DFT results

According to r²SCAN, Zr3Si [I4/mmm, No. 139] has a dNN(Zr–Si) of 2.96 angstrom and a distance between nearest zirconium atoms of 2.96 angstrom.
At the r2SCAN+rVV10 level, C13H18BrNO2 [P-1, No. 2] shows a modulus of elasticity in shear of 6.3 GPa, an E-modulus of 16.2 GPa, a lateral contraction ratio ν of 0.29, a theoretical density of 1.59 g/cm3, a bulk modulus under hydrostatic loading of 11.9 GPa and a universal anisotropy of 2.8.
According to r²SCAN, HoRuGe [Pnma, No. 62] has a bare conduction-electron plasma energy Ep of 3.00 eV, a minimum unscreened plasma energy over polarizations of 2.12 eV, a lowest plasmon excitation energy of 17.12 eV, a solar-weighted absorptance of an optically thick sample of 49 %, a visible light transmittance of a 10 nm film of 28 % and a hyperbolic bandwidth of 0.00 eV.
At the r²SCAN level, tetrarooseveltite (bismuth orthoarsenate) (600 K) shows a lattice thermal conductivity κL of 1.5 W/(m K), a phonon thermal conductivity of the isotopically pure crystal of 1.5 W/(m K), a lattice thermal conductivity at a crystallite size of 100 nm of 1.4 W/(m K), a lattice thermal diffusivity of 0.50 mm²/s, a CV of 3.01 MJ/(m³ K) and a heat-capacity-weighted mean anharmonic linewidth relative to frequency (%) of 5.6.
According to r²SCAN, TiMnRuIr [F-43m, No. 216] has an intraband plasma frequency of 3.84 eV, an RMS Fermi velocity of 2.98 ×10⁵ m/s and a ρλ of 11.6 ×10⁻¹⁶ Ω m².
According to r²SCAN, Mg2Rh4Zn3 [C2/m, No. 12] has a magnesium electric field gradient (Vzz) of 0.77 ×10²¹ V/m², a (Vxx − Vyy)/Vzz at the Mg site of 0.49, a Mg quadrupolar coupling magnitude of 3.72 MHz and a highest-frequency Mg NQR line of 1.07 MHz.
According to HSE, the O 1s core level of BiCuOSe [P4/nmm] has a VBM-referenced binding energy (BE) of 528.74 eV.
At the r²SCAN level, YAuAl [P-6m2, No. 187] shows an electronic density of states N(EF) with SO coupling of 0.33 per eV per atom.
According to r2SCAN+rVV10, Sr3ScAs3 [Cmce, No. 64] has a mean Bader charge on strontium atoms of 1.43 e, a mean Bader charge on scandium atoms of 1.54 e and a mean Bader charge on arsenic atoms of -1.94 e.
At the r²SCAN level, double perovskite barium erbium niobate (remark: has imaginary modes) shows a most negative phonon frequency of -58 cm^-1 and a frequency of the highest phonon mode of 812 cm^-1.
According to r²SCAN, Nb on Hf's site next to S on O's site in monoclinic HfO2 [P21/c] (remark: Nb_Hf–S_O(+7) may not be converged; a level of Nb_Hf–S_O may be missing) has a trap level Et − Ev (7+/5+) of -0.11 eV.
According to r²SCAN, Zr4Al3 [P6/mmm, No. 191] has an Im ε_inter at ħω = 3 eV of 12 and an Im ε_inter at ħω = 5 eV of 12.
According to HSE, europium oxide fluoride [R-3m, No. 166] has a high-frequency relative permittivity of 3.32, an optical index n of 1.82, a birefringence δ of 0.062, an electronic zero-frequency reflectivity R(0) of 0.085 and an αe of 4.39 Å³ per formula unit.
According to r2SCAN+rVV10, Nb2SiS10 [P21212] has a hole effective mass along a of 2.2 m_0, a hole effective mass along [001] of 14 m_0 and a hole effective mass along [010] of 16 m_0.
At the r2SCAN+rVV10 level, recoil-free γ-ray resonance absorption by antimony-121 in La3Au2Sb3 [P6_3/mmc, No. 194] shows a mean IS (vs. InSb) of 1.16 mm/s.
According to r²SCAN, Hf3Co2Ru [P4/mmm, No. 123] has a Co local moment of 1.45 μB.
According to r²SCAN, YTh3P4 [Pm-3m, No. 221] has a real part of the dielectric function at 633 nm of 5.0 and an Im(ε) at 633 nm of 2.9.
According to r2SCAN+rVV10 shifted to the HSE06 gap, C11H16Cl4 [P2_1, No. 4] has a n(0) of 1.68, a high-frequency relative permittivity of 2.83, a refractive index n (λ = 589 nm) of 1.70, a long-wavelength birefringence of 0.031, a birefringence (λ = 589 nm) of 0.035 and an Abbe coefficient of 46.
At the r2SCAN+rVV10 level, Rb2CaEuSb2 [P-4m2, No. 115] (300 K) shows a lattice thermal conductivity κL in the a direction of 1.2 W/(m K), a lattice thermal conductivity along the b axis of 1.2 W/(m K) and a c-axis lattice thermal conductivity of 0.79 W/(m K).
According to r2SCAN+rVV10, ZrTeSe4 [C2/m, No. 12] (+3% equibiaxial strain in (100)) has a volume of 28 A^3/atom.
At the HSE level, CaCo2AsP [I4mm, No. 107] shows a highest Co on-site moment magnitude within atom-centered spheres of 1.24 μB.
According to r²SCAN, Ni2AuIn [Fm-3m, No. 225] has a C11 of 162 GPa, a C12 of 165 GPa and a C44 of 90.9 GPa.
At the HSE level, GaMo4Te8 [F-43m, No. 216] shows a highest Mo on-site moment magnitude within atom-centered spheres of 0.24 μB.
According to r²SCAN, dimagnesium tricarbide [C2/m, No. 12] (300 K) has a cubic anharmonic force as a percentage of the harmonic force at classical thermal displacements of 16, a Γ_4ph as a percentage of Γ_total for heat-carrying phonons of 9 and an off-diagonal contribution to lattice thermal conductivity in percent of 2.
At the r2SCAN+rVV10 level, C8H16Cl2O4Pu [P-1, No. 2] shows a net magnetization of 0.1 μ_B/atom.
At the r²SCAN level, the (10-11) surface of CuCrSe2 [R3m] (ending in Se over Cr, from the bulk band edges) shows a surface ionization potential of 5.4 eV.
According to r²SCAN, YFeCoSi2 [I-4m2] has a hyperbolic bandwidth of 0.00 eV and an interband ε2 averaged over 800–2500 nm of 24.
At the r2SCAN with HSE06 band edges level, a S vacancy in wurtz-stannite Li2CdSnS4 (on the 2a site, fractional coordinates 0, 0.68, 0.63) (remark: further charges may be stable) shows a ZPL energy for electron capture by the +2 charge state of 1.88 eV, a relaxation energy for electron capture in charge state +2 of 1.13 eV, an avg. phonon energy (e⁻ capture at q = +2) of 21 meV, a lower bound on the HR factor for electron capture at charge +2 of 54.1, a configuration-coordinate crossing-point barrier for electron capture by the +2 charge state of 0.12 eV and an emission peak energy for radiative electron capture in charge state +2 of 0.75 eV.
According to r2SCAN+SOC, CuTi2P3 [P-4m2] has a volume of 14 A^3/atom.
According to r2SCAN+rVV10 with HSE06 band edges, Fm-3m Mg2Si(110) on R-3m RbHoSe2(10-14) (remark: 4f levels left out) has a VBO (Mg2Si relative to RbHoSe2) of 1.99 eV and a CBO (Mg2Si relative to RbHoSe2) of -0.0331 eV.
At the r²SCAN level, VW [Imma, No. 74] shows an interband ε2 averaged over 800–2500 nm of 42.
According to PET-OMat-S (machine-learned potential), FePd2Au [R-3m, No. 166] has a lowest q = 0 optical phonon frequency ν_opt (minus sign if imaginary) of 51.77 cm^-1.